We ran r²SCAN+rVV10 on As3 La1 Mg3 (R-3, no. 148) and found that its vibrational entropy (50 K) is 21.0 J/(mol K), its vibrational entropy (100 K) is 72.8 J/(mol K), its vibrational entropy (200 K) is 162.4 J/(mol K), its vibrational entropy (298 K) is 225.4 J/(mol K), its vibrational entropy (600 K) is 342.3 J/(mol K) and its vibrational entropy (1000 K) is 430.5 J/(mol K).